First-principles data

crystal; symmetry; theory; result
Ta4AlC2; Cmcm, #63; DFT (r2SCAN); unit cell volume (28 atoms) 386.1 Å³
Zr2Ga; I4/mmm, #139; DFT (r2SCAN); "cell volume (6 atoms) 120.2 Å³; volume per atom 20.04 Å³"